[GGA-PBEsol] Sr2TiCoO6 (space group P4/mmm): cell volume V (Z = 1) = 111.1 Å³